Calculated properties

La2IrCu (Amm2) by r2SCAN meta-GGA (remark: metallic, and in good metals electrons carry most of the heat) → bulk modulus divided by modulus of rigidity 3.93, speed of sound (longitudinal) 3.27 km/s, transverse sound velocity 1.43 km/s, mean sound velocity vm 1.61 km/s, Debye temperature θD 165 K, minimum lattice thermal conductivity 0.41 W/(m K)
tetragonal MgCu4 (I4/m) by r2SCAN meta-GGA → per-atom electron population of the occupied Cu(3d) states 9.8, band center ε_3d − EF of occupied Cu states -3.09 eV
monoclinic Na2Cu2PuSe4 (C2/m) by r2SCAN meta-GGA → average Bader charge of Na 0.87 e, average Bader charge of Cu 0.35 e, average Bader charge of Pu 1.74 e, average Bader charge of Se -1.05 e
monoclinic InIBr2 (C2/m) by r2SCAN+rVV10 shifted to the HSE06 gap → refractive index at 34° from [001] at a wavelength of 589 nm 2.12, index of refraction along b at a wavelength of 589 nm 2.23, RI at 589 nm (vibration direction 50° from a) 2.23
P-phase Cu2MoS4 by r2SCAN and r2SCAN+rVV10 → electronic dielectric constant 6.38, ionic dielectric constant 0.39, refractive index 2.53, birefringence magnitude 0.517, below-bandgap Fresnel reflectance 0.187, high-frequency polarizability α∞ 22.8 Å³ per formula unit
Sc3Ag2C (Cmmm) by r2SCAN meta-GGA (remark: metallic, and in good metals electrons carry most of the heat) → bulk modulus divided by modulus of rigidity 3.20, speed of sound (longitudinal) 4.80 km/s, transverse sound velocity 2.26 km/s, mean sound velocity vm 2.54 km/s, Debye temperature θD 289 K, minimum lattice thermal conductivity 0.76 W/(m K)
dhcp Pd (P63/mmc), +0.8% uniaxial strain along [11-20] by MEAM (force field) → E(ε) − E(0) 0.431 meV/atom, σ_uniaxial (tensile > 0) 1.146 GPa
tetragonal Y5PdAl4 (P4/mmm), (110) slab, 10.0 Å thick film by HSE06 hybrid DFT → calculated band gap 0.00 eV
cubic Mo3Re2C (P4132) by r2SCAN meta-GGA → ε2^inter(3 eV) 23, ε2^inter(5 eV) 15
cubic IrSbTe (P213) by r2SCAN meta-GGA → vibrational Helmholtz energy A_vib at 50 K 28 meV/atom, vibrational Helmholtz energy A_vib at 100 K 25 meV/atom, vibrational Helmholtz energy A_vib at 200 K 5 meV/atom, vibrational Helmholtz energy A_vib at 298 K -25 meV/atom, vibrational Helmholtz energy A_vib at 600 K -162 meV/atom, vibrational Helmholtz energy A_vib at 1000 K -404 meV/atom
rhombohedral KGdSSe (R3m), keeping the KLaSSe lattice by DFT (PBEsol) → calculated band gap 1.44 eV
monoclinic TlV5S8 (Cm) by r2SCAN and HSE06 → highest electromechanical coupling k² in the thickness-shear mode 1.0 %, thin-film piezo coefficient e31f (max.) 0.29 C/m2, maximum energy harvesting figure of merit 0.46 GPa
triclinic YbS2 (P-1) by r2SCAN meta-GGA → bandgap calculated with spin–orbit coupling (SOC) 0.00 eV
NbSe2IBr (P-1) by r2SCAN+rVV10 → average Bader volume of Nb 13.6 Å3, average Bader volume of Se 27.7 Å3, average Bader volume of I 40.0 Å3, average Bader volume of Br 31.2 Å3
CeEuOS2 (P4/nmm) by r2SCAN meta-GGA → on-site magnetic moment m_Ce 0.49 μ_B, on-site magnetic moment m_Eu 6.51 μ_B, on-site magnetic moment m_O -0.04 μ_B
monoclinic Ca3AlGaAs4 (C2) by HSE06 hybrid DFT (remark: doubtful: it includes the strain energy of another functional's geometry) → ΔH_mix relative to Ca3Al2As4 (C2/c) and Ca3Ga2As4 (C2/c) 0.138 meV/atom